DFT results

DFT (r2SCAN) gives Sr2RuInN [P4/mmm] a unit-cell volume (5 atoms) of 114.7 Å³ and a volume per atom of 22.94 Å³. GAM gives Y2NiO4 [I4/mmm] a unit cell volume (Z = 2) of 173.7 Å³ and a volume per atom of 12.41 Å³. DFT (r2SCAN) gives LiTa6O15 [Pmc21] a unit-cell volume of 584.3 Å³ and a number of formula units Z of 2. DFT (r2SCAN) gives PmSm4N5 [I4] a volume of the conventional unit cell of 324.6 Å³, a number of atoms in the cell of 20 and a volume per atom of 16.23 Å³.